r2SCAN meta-GGA predicts that intermetallic HfZr4Cu (P4/mmm) has a Hf-site Vzz of 5.91 ×10²¹ V/m², a ηQ(Hf) of 0.00, an abs(CQ) for Hf of 482 MHz, a maximum hafnium nuclear quadrupole resonance (NQR) frequency of 103 MHz, a Cu-site Vzz of -2.87 ×10²¹ V/m² and a ηQ(Cu) of 0.00.
r²SCAN+rVV10 gives Cs2ZrBr4F2 (C2/m) a Cs-site Vzz of 5.21 ×10²¹ V/m², a ηQ(Cs) of 0.52, an abs(CQ) for Cs of 0.432 MHz, a maximum cesium nuclear quadrupole resonance (NQR) frequency of 0.090 MHz, a Zr-site Vzz of -20.1 ×10²¹ V/m² and a ηQ(Zr) of 0.01.
r2SCAN meta-GGA predicts that intermetallic Ti2PdCu3 (C2/c) has a Ti-site Vzz of 2.16 ×10²¹ V/m², a ηQ(Ti) of 0.28, an abs(CQ) for Ti of 12.9 MHz, a maximum titanium nuclear quadrupole resonance (NQR) frequency of 2.74 MHz, a Pd-site Vzz of 5.48 ×10²¹ V/m² and a ηQ(Pd) of 0.09.
r2SCAN meta-GGA gives intermetallic Fe5CoRh2 (I4/mmm) a Co-site Vzz of 0.22 ×10²¹ V/m², a ηQ(Co) of 0.00, an abs(CQ) for Co of 2.22 MHz, a maximum cobalt nuclear quadrupole resonance (NQR) frequency of 0.476 MHz, a Rh-site Vzz of 1.11 ×10²¹ V/m² and a ηQ(Rh) of 0.00.
r²SCAN+U predicts that Na4Mn2O5 (sodium manganese oxide) (Fddd) has a Na-site Vzz of 2.08 ×10²¹ V/m², a ηQ(Na) of 0.73, an abs(CQ) for Na of 5.23 MHz, a maximum sodium nuclear quadrupole resonance (NQR) frequency of 2.84 MHz, a Mn-site Vzz of 3.04 ×10²¹ V/m² and a ηQ(Mn) of 0.78.
r2SCAN meta-GGA gives intermetallic LaNi4Au8 (I4/mmm) a La-site Vzz of 2.08 ×10²¹ V/m², a ηQ(La) of 0.03, an abs(CQ) for La of 10.4 MHz, a maximum lanthanum nuclear quadrupole resonance (NQR) frequency of 2.22 MHz, a Ni-site Vzz of 3.68 ×10²¹ V/m² and a ηQ(Ni) of 0.91.
r²SCAN+rVV10 predicts that La6NiSb2 (lanthanum nickel antimonide) (P-62m) has a Ni-site Vzz of 6.30 ×10²¹ V/m², a ηQ(Ni) of 0.15, an abs(CQ) for Ni of 24.7 MHz, a maximum nickel nuclear quadrupole resonance (NQR) frequency of 12.4 MHz, a Sb-site Vzz of -2.01 ×10²¹ V/m² and a ηQ(Sb) of 0.68.
r2SCAN meta-GGA gives intermetallic Cu2TiSn (Pmmn) a Cu-site Vzz of -0.87 ×10²¹ V/m², a ηQ(Cu) of 0.68, an abs(CQ) for Cu of 4.63 MHz, a maximum copper nuclear quadrupole resonance (NQR) frequency of 2.49 MHz, a Ti-site Vzz of 1.10 ×10²¹ V/m² and a ηQ(Ti) of 0.06.
r2SCAN meta-GGA predicts that RhIrAs6 (rhodium iridium arsenide) (C2/m) has a Rh-site Vzz of -1.99 ×10²¹ V/m².
r²SCAN+rVV10 predicts that CsSr2Br5 (cesium strontium bromide) (Immm) has a Cs-site Vzz of -4.79 ×10²¹ V/m², a ηQ(Cs) of 0.54, an abs(CQ) for Cs of 0.397 MHz, a maximum cesium nuclear quadrupole resonance (NQR) frequency of 0.083 MHz, a Sr-site Vzz of -2.13 ×10²¹ V/m² and a ηQ(Sr) of 0.44.
r2SCAN meta-GGA gives Mo12Ga2AlSi (molybdenum gallium aluminum silicide) (Pmmm) a Ga-site Vzz of 0.02 ×10²¹ V/m², an Al-site Vzz of 0.14 ×10²¹ V/m², a ηQ(Al) of 0.44, an abs(CQ) for Al of 0.499 MHz, a maximum aluminum nuclear quadrupole resonance (NQR) frequency of 0.145 MHz and a Si-site Vzz of -0.21 ×10²¹ V/m².
r²SCAN+rVV10 gives Bi3P (bismuth phosphide) (R3m) a P-site Vzz of -2.99 ×10²¹ V/m² and a ηQ(P) of 0.00.
r²SCAN+U gives InCrO3 (R-3) an In-site Vzz of 5.37 ×10²¹ V/m², a ηQ(In) of 0.00, an abs(CQ) for In of 100 MHz, a maximum indium nuclear quadrupole resonance (NQR) frequency of 16.7 MHz, a Cr-site Vzz of 0.76 ×10²¹ V/m² and a ηQ(Cr) of 0.00.
r2SCAN meta-GGA predicts that Na4BeH6 (sodium beryllium hydride) (Cc) has a Be-site Vzz of -0.099 ×10²¹ V/m², a ηQ(Be) of 0.81, an abs(CQ) for Be of 0.127 MHz and a maximum beryllium nuclear quadrupole resonance (NQR) frequency of 0.070 MHz.
r2SCAN meta-GGA predicts that intermetallic YZrPd4Al2 (P-6m2) has an Y-site Vzz of -5.85 ×10²¹ V/m², a ηQ(Y) of 0.00, a Zr-site Vzz of -7.02 ×10²¹ V/m², a ηQ(Zr) of 0.00, an abs(CQ) for Zr of 29.9 MHz and a maximum zirconium nuclear quadrupole resonance (NQR) frequency of 8.96 MHz.
r²SCAN+U+rVV10 gives Mn(CO3)(O2) (P1) a Mn-site Vzz of 6.01 ×10²¹ V/m², an abs(CQ) for Mn of 47.9 MHz, a maximum manganese nuclear quadrupole resonance (NQR) frequency of 14.3 MHz, a C-site Vzz of 2.93 ×10²¹ V/m² and a ηQ(C) of 0.40.
r2SCAN meta-GGA gives Hf4Cu2S (hafnium copper sulfide) (C2/m) a Cu-site Vzz of -4.27 ×10²¹ V/m², a ηQ(Cu) of 0.30, an abs(CQ) for Cu of 22.7 MHz, a maximum copper nuclear quadrupole resonance (NQR) frequency of 11.5 MHz, a S-site Vzz of -1.25 ×10²¹ V/m² and a ηQ(S) of 0.37.
r2SCAN meta-GGA gives Y2CuSi (yttrium copper silicide) (P2_1/m) a Cu-site Vzz of 8.55 ×10²¹ V/m², a ηQ(Cu) of 0.08, an abs(CQ) for Cu of 45.5 MHz, a maximum copper nuclear quadrupole resonance (NQR) frequency of 22.8 MHz, a Si-site Vzz of -0.25 ×10²¹ V/m² and a ηQ(Si) of 0.67.
r²SCAN+U predicts that Cs2CoPd3F12 (cesium cobalt palladium fluoride) (P-1) has a Cs-site Vzz of -3.87 ×10²¹ V/m², a ηQ(Cs) of 0.11, an abs(CQ) for Cs of 0.321 MHz, a maximum cesium nuclear quadrupole resonance (NQR) frequency of 0.069 MHz, a Co-site Vzz of -8.51 ×10²¹ V/m² and a ηQ(Co) of 0.71.
r2SCAN meta-GGA gives Ca2Ni4GaSi3 (P-4m2) a Ca-site Vzz of 1.07 ×10²¹ V/m², a ηQ(Ca) of 0.16, an abs(CQ) for Ca of 1.06 MHz, a maximum calcium nuclear quadrupole resonance (NQR) frequency of 0.226 MHz, a Ga-site Vzz of -3.43 ×10²¹ V/m² and a ηQ(Ga) of 0.00.
r2SCAN meta-GGA predicts that Al2(PO4)(OH)3 (C2/m) has a P-site Vzz of 1.21 ×10²¹ V/m² and a ηQ(P) of 0.71.
r²SCAN+rVV10 gives KMgZnCl5 (potassium magnesium zinc chloride) (C2/c) a K-site Vzz of 2.00 ×10²¹ V/m², a ηQ(K) of 0.14, an abs(CQ) for K of 2.91 MHz, a maximum potassium nuclear quadrupole resonance (NQR) frequency of 1.46 MHz, a Mg-site Vzz of -1.48 ×10²¹ V/m² and a ηQ(Mg) of 0.43.
r2SCAN meta-GGA predicts that CrMn2Si6 (chromium manganese silicide) (C222) has a Cr-site Vzz of 2.05 ×10²¹ V/m², a ηQ(Cr) of 0.87, an abs(CQ) for Cr of 7.45 MHz, a maximum chromium nuclear quadrupole resonance (NQR) frequency of 4.16 MHz, a Mn-site Vzz of -0.40 ×10²¹ V/m² and a ηQ(Mn) of 0.08.
r²SCAN+rVV10 gives RaCaMgP2 (radium calcium magnesium phosphide) (Cmc2_1) a Ra-site Vzz of -17.6 ×10²¹ V/m², a ηQ(Ra) of 0.41, a Ca-site Vzz of 1.93 ×10²¹ V/m², a ηQ(Ca) of 0.36, an abs(CQ) for Ca of 1.90 MHz and a maximum calcium nuclear quadrupole resonance (NQR) frequency of 0.402 MHz.